{"formula": "LiAgV2O4F4", "sg": "P2/c, #13", "xc": "DFT-r2SCAN", "effective mass of holes in the c direction [m_0]": 12, "hole eff. mass (b direction) [m_0]": 21}
{"formula": "orthorhombic scandium aluminate (100)/trigonal silica(01-11) heterointerface", "xc": "r2SCAN+rVV10 with HSE06 band edges", "valence band offset ΔE_v (positive if lower in SiO2) [eV]": 0.750, "conduction band offset ΔE_c (positive if lower in SiO2) [eV]": -0.579}
{"formula": "cristobalite-type boron arsenate", "xc": "DFT-r2SCAN", "main component V_zz of the EFG tensor at B [×10²¹ V/m²]": -0.008, "B-site field-gradient asymmetry parameter": 0.00, "absolute value of the nuclear quadrupole coupling constant of boron [MHz]": 0.0075, "highest zero-field quadrupole resonance frequency of the B nuclei [MHz]": 0.0037, "main component V_zz of the EFG tensor at As [×10²¹ V/m²]": -0.48, "As-site field-gradient asymmetry parameter": 0.00}
{"formula": "FeSb3(PO4)6", "sg": "R3", "xc": "r2SCAN+U", "remark": "without LO-TO splitting", "highest Γ-point phonon frequency [cm⁻¹]": 1281}
{"formula": "rhombohedral perovskite BiAlO3", "case": "bismuth on the aluminum site", "xc": "r2SCAN with HSE06 band edges", "remark": "further charges may be stable", "ε(2+/0) − E_v [eV]": 2.36, "E_c − ε(2+/0) [eV]": 1.78}
{"formula": "hafnium molybdenum silicide (Hf5MoSi4)", "sg": "P4/m, #83", "xc": "DFT-r2SCAN", "stiffness matrix element C11 [GPa]": 335, "stiffness matrix element C12 [GPa]": 81.6, "stiffness matrix element C13 [GPa]": 106, "stiffness matrix element C33 [GPa]": 241, "stiffness matrix element C44 [GPa]": 136, "stiffness matrix element C66 [GPa]": 106}
{"formula": "bismuth oxysulfide", "sg": "P-3m1, #164", "xc": "HSE06 + spin-orbit coupling", "intrinsic electrical conductivity in the a direction divided by the relaxation time at 900 K [×10¹⁸ per Ω m s]": 0.00013, "undoped electrical conductivity over relaxation time along the c axis at 900 K [×10¹⁸ per Ω m s]": 0.00012}
{"formula": "lithium protactinium plutonium sulfide (LiPa2PuS4)", "sg": "P2/m, #10", "xc": "DFT-r2SCAN", "total DOS at the Fermi energy calculated with SOC [per eV per atom]": 0.54}